Simulation summary

Calculations on Zn(O2)F2 (P2/c) with r2SCAN+rVV10 yield a bulk modulus B0 of 26 GPa. With r²SCAN, we obtain for BaRh2O6 (No. 162) a bulk modulus B0 of 94 GPa. With r²SCAN, we obtain for BaPdAs2 (Cmcm) a bulk modulus B0 of 71 GPa. With MACE-MPA-0 (machine-learned potential), we obtain for TaRuNi4 (F-43m) a bulk modulus B0 of 273 GPa. With r²SCAN, we obtain for Mg3Ga (No. 221) a bulk modulus B0 of 48 GPa. With r²SCAN, we obtain for BaAu2Ga5 (No. 12) a bulk modulus B0 of 67 GPa. With r²SCAN, we obtain for TiWFe4Al2 (No. 123) a bulk modulus B0 of 237 GPa. Calculations on Hf3Cu4Si2 (No. 189) with r²SCAN yield a bulk modulus B0 of 160 GPa.